At the LDA level, InTe (R3m) shows a unit cell volume (hexagonal axes, Z = 6) of 411.0 Å³.

According to PBEsol+D3(BJ), Al$_{2}$AsSb (R3m) has a unit cell volume (hexagonal axes, 12 atoms) of 307.6 Å³.

According to HSE06, Ti$_{2}$HfCN$_{2}$ (Imm2) has a unit cell volume of 124.6 Å³, a number of formula units Z of 2 and a volume per atom of 10.38 Å³.

According to PBEsol, BaIr$_{2}$Tl$_{5}$ (Immm) has a unit cell volume (Z = 2) of 401.3 Å³.

According to r2SCANh, Ag$_{32}$O$_{15}$N$_{16}$TeS$_{8}$ (P1) has a unit cell volume (72 atoms) of 1103 Å³.

According to mBEEF, Ti$_{3}$Rh$_{2}$CoAl$_{3}$ (P$\bar{6}$2m) has a unit cell volume of 129.5 Å³ and a number of atoms in the cell of 9.

At the r2SCAN level, SrAu$_{4}$Sb$_{4}$ (I4/m) shows a unit cell volume of 499.9 Å³ and a number of formula units Z of 2.

At the MACE-MPA-0 (machine-learned potential) level, Ba$_{3}$SrO$_{4}$ (Amm2) shows a unit cell volume (16 atoms) of 437.2 Å³ and a volume per atom of 27.32 Å³.

At the r2SCAN level, CaAu2Si2 (I4/mmm) shows a unit cell volume (Z = 2) of 188.3 Å³.

At the r2SCAN+D3(BJ) level, Ga$_{4}$N$_{2}$PAs (Pmm2) shows a unit cell volume of 160.8 Å³ and a number of formula units Z of 1.

At the r2SCAN+U level, Fe$_{2}$MoO$_{6}$ (P6$_{3}$/m) shows a unit cell volume of 488.5 Å³ and a number of formula units Z of 4.

At the MACE-MPA-0 (machine-learned potential) level, LaLuAl$_{2}$O$_{6}$ (Imm2) shows a unit cell volume (Z = 2) of 213.6 Å³ and a volume per atom of 10.68 Å³.

According to PBE, InGaSb2 (P3m1) has a unit cell volume of 133.0 Å³ and a number of atoms in the cell of 4.

According to r2SCAN, Ba2Sr8Mg (C2/m) has a unit cell volume (Z = 2) of 1196 Å³.

At the HSE06 level, SrPb2C3O9 (C2) shows a unit cell volume of 445.2 Å³, a number of atoms in the cell of 30 and a volume per atom of 14.84 Å³.

At the r2SCAN level, BaCu$_{6}$Ge$_{2}$ (P4/mmm) shows a unit cell volume (Z = 1) of 153.5 Å³.

At the PBEsol level, rutile NbO$_{2}$ (P4$_{2}$/mnm) shows a unit cell volume of 69.83 Å³ and a number of atoms in the cell of 6.

At the PBE level, Ge$_{5}$SnN$_{8}$ (I$\bar{4}$) shows a unit cell volume (28 atoms) of 344.4 Å³.

According to PBEsol, PdAuSn$_{8}$ (C222) has a unit cell volume of 484.2 Å³ and a number of atoms in the cell of 20.

According to PET-OMAD-S (machine-learned potential), In$_{2}$Ga$_{2}$AsP$_{3}$ (Fmm2) has a unit cell volume (32 atoms) of 746.0 Å³.

At the rSCAN level, B2 ZrRu (Pm-3m) shows a unit cell volume of 34.48 Å³ and a number of formula units Z of 1.

At the SOGGA level, YLuNi2In4 (Amm2) shows a unit cell volume (Z = 2) of 313.2 Å³.

According to HSE06, ReCrB$_{2}$ (Amm2) has a unit cell volume (Z = 2) of 71.95 Å³.

According to r2SCAN, SnSb$_{4}$As$_{3}$ (R3m) has a unit cell volume (hexagonal axes) of 664.3 Å³ and a number of formula units Z of 3.

According to MACE-MPA-0 (machine-learned potential), PbMg$_{5}$SeTe$_{5}$ (P3m1) has a unit cell volume of 424.0 Å³, a number of formula units Z of 1 and a volume per atom of 35.34 Å³.

At the r2SCAN+D3(BJ) level, BTe (Fmm2) shows a unit cell volume (Z = 8) of 337.1 Å³.

According to LDA, ScGe2SbSe5 (P3m1) has a unit cell volume (9 atoms) of 203.0 Å³.

According to SCAN, TiS3 (P21/m) has a unit cell volume of 153.1 Å³ and a number of atoms in the cell of 8.

According to BLYP, Ru4HfTaSi4 (P4/mmm) has a unit cell volume (Z = 1) of 160.7 Å³.

According to PET-OMAD-S (machine-learned potential), chalcopyrite BeGeN$_{2}$ has a unit cell volume of 147.0 Å³ and a number of formula units Z of 4.

At the r2SCAN level, CsCr$_{3}$S$_{3}$ (P6$_{3}$/m) shows a unit cell volume of 330.7 Å³ and a number of formula units Z of 2.

According to HSE06+D3, Bi$_{2}$Te$_{3}$ (Immm) has a unit cell volume of 333.1 Å³ and a number of atoms in the cell of 10.